## cubic BiAuCaSr (F4̄3m, no. 216)
N12 results
softest optical mode frequency at q = 0 (negative if unstable): 47.36 cm^-1

## orthorhombic SiH₃I (Pmn2₁, no. 31)
HSE06+D3 results
remark: without LO-TO splitting
highest optical phonon frequency at Γ: 2264 cm^-1

## cubic PdV₆As (Pm3̄, no. 200)
r²SCAN results
site-projected magnetic moment of V: 0.35 μ_B
site-projected magnetic moment of Pd: 0.17 μ_B

## V6Mo5Al (Immm)
r²SCAN results
shear modulus of elasticity: 76.9 GPa
Young's modulus E: 207 GPa
Poisson ratio (ν): 0.34
density ρ: 7.87 g/cm³
bulk modulus: 221 GPa
elastic anisotropy index Aᵁ: 0.42

## monoclinic Pb₄Cs₄I₃Cl₉ (Pm, no. 6), +2% biaxial strain in the (100) plane
PET-OMat-S (machine-learned potential) results
strain energy: 1.680 meV per atom
average in-plane stress (tensile positive): 0.329 GPa

## rock-salt lead monotelluride (Fm3̄m, no. 225), +0.75% uniaxial strain along [110]
PBEsol results
strain energy: 0.281 meV per atom
longitudinal stress in uniaxial tension (+) or compression (−): 0.360 GPa

## MAX-phase GaTi₂N, Ru_Ga, 1 in 8
HSE06 results
density of states within about 0.4 eV of the Fermi energy: 0.291 states/eV per atom

## trigonal MnSr₂I₆ (P3̄1m, no. 162)
r²SCAN+rVV10 results
magnetic moment per atom: 0.56 μB/atom

## triclinic C₅H₁₁Cl₃GaN (P1̄, no. 2)
r²SCAN+rVV10 results
ΔHf: -0.45 eV per atom

## HfAuCu4 (F-43m), +2% biaxial strain in the (001) plane, other dimensions held
PBEsol results
density of states within about 0.2 eV of the Fermi energy: 0.528 states/eV per atom
strain energy: 12.74 meV per atom
average in-plane stress (tensile positive): 7.167 GPa

## tetragonal InAuCl₄ (I4̄, no. 82)
r²SCAN+rVV10 results
ΔHf: -0.88 eV per atom

## orthorhombic RhZrSi (Pnma, no. 62)
r²SCAN results
bulk modulus: 192 GPa

## PtTe₂/1L MoSe₂
r²SCAN+rVV10 results
unrelaxed work of adhesion: 0.289 J/m2
vertical distance between the monolayer and the surface: 3.51 Å
contact work function: 4.42 eV
change in vacuum level upon adsorption of the 2D material: 0.0325 eV

## monoclinic C₁₃H₁₄Co (Pc, no. 7)
r²SCAN+rVV10 results
energy above the convex hull: 168 meV per atom
cohesive energy per atom: 4.92 eV per atom
density ρ: 1.67 g/cm³

## monoclinic FeMnY₂O₆ (P2₁/c, no. 14)
r²SCAN+U results
remark: without LO-TO splitting
highest optical phonon frequency at Γ: 629 cm^-1

## trigonal Al₂EuGe₂ (P3̄m1, no. 164), (101̄1) surface, Al-terminated, with Ge beneath
r²SCAN results
outward relaxation of surface Al atoms relative to the slab center: -0.43 Å

## rhombohedral Ca₃Sr₅Te₈ (R3̄m, no. 166)
r²SCAN+rVV10 results
phonon free energy Fph(50 K): 19 meV per atom
phonon free energy Fph(100 K): 12 meV per atom
phonon free energy Fph(200 K): -15 meV per atom
phonon free energy Fph(298 K): -55 meV per atom
phonon free energy Fph(600 K): -221 meV per atom
phonon free energy Fph(1000 K): -500 meV per atom

## amorphous Si56B25Ge10Li9 oxide
r²SCAN+rVV10 results
remark: a learned potential made the glass
harmonic vibrational heat capacity per unit mass at 500 K: 0.974 J/(g K)
harmonic vibrational heat capacity per unit mass at 600 K: 1.04 J/(g K)

## trigonal Ag₂NaKSe₂ (P3̄m1, no. 164)
PBEsol results
softest optical mode frequency at q = 0 (negative if unstable): 45.89 cm^-1

## orthorhombic AlInZrMg (Pmmm, no. 47)
r²SCAN results
single-crystal elastic constant C11: 167 GPa
single-crystal elastic constant C12: 49.2 GPa
single-crystal elastic constant C13: 57.6 GPa
single-crystal elastic constant C22: 160 GPa
single-crystal elastic constant C23: 36.2 GPa
single-crystal elastic constant C33: 168 GPa

## orthorhombic Bi₂GaLiK₂ (Ibam, no. 72)
r²SCAN+rVV10 results
single-crystal elastic constant C44: 8.7 GPa
single-crystal elastic constant C55: 16.3 GPa
single-crystal elastic constant C66: 10.6 GPa

## tetragonal Sn₂Mg₂STe₃ (P4mm, no. 99)
r²SCAN results
ΔHf: -0.63 eV per atom

## trigonal TaZrHfTe₆ (P3m1, no. 156)
MACE-MPA-0 (machine-learned potential) results
remark: doubtful: it includes the strain energy of another functional's geometry
ΔHf: -0.68 eV per atom

## Cc Cu2GeS3(010) on Pnma GdGaO3(100)
r²SCAN+rVV10 with HSE06 band edges results
remark: 4f levels left out
valence band offset (Cu₂GeS₃ relative to GdGaO₃): 3.68 eV
conduction band offset (Cu₂GeS₃ relative to GdGaO₃): -0.91 eV

## triclinic Sn₂Au₄Ba₂SeS₅Te₂ (P1, no. 1), on the lattice of Ba2Ag4Sn2SeS5Te2
vdW-DF results
electron band mass: 0.38 mₑ

## ZnWN2 (P63mc), at 600 K
r²SCAN results
upper cut-off frequency enclosing 50% of the integrated spectral thermal conductivity κ(ω): 134 cm^-1
upper cut-off frequency enclosing 90% of the integrated spectral thermal conductivity κ(ω): 211 cm^-1

## TiSe₂(0001) [P3̄m1] on CdS(100) [F4̄3m], coincidence cell 2
r²SCAN+rVV10 results
closest atomic contact across the interface: 2.90 Å
interfacial dipole energy: -0.268 eV

## orthorhombic Ni₄Ta₃Si₄ (Immm, no. 71)
r²SCAN results
Bader volume averaged over Ta sites: 13.8 Å^3
Bader volume averaged over Ni sites: 12.1 Å^3
Bader volume averaged over Si sites: 13.4 Å^3

## MnFe4B2P (I4/mcm), (110) surface, ending in B over Fe4B2
r²SCAN results
work function Φ: 5.05 eV

## barysilite (MnPb₈Si₆O₂₁)
r²SCAN+U results
specific heat capacity at constant volume cV (T = 298 K): 0.297 J/(g K)

## monoclinic monocalcium gallate (P2₁/c, no. 14), (111̄) surface
r²SCAN results
surface energy: 1.22 J/m2

## rhombohedral Li₃KB₄O₈ (R3̄, no. 148)
r²SCAN results
average on-site force constant of K: 54 N/m
average on-site force constant of Li: 72 N/m
average on-site force constant of B: 592 N/m
average on-site force constant of O: 392 N/m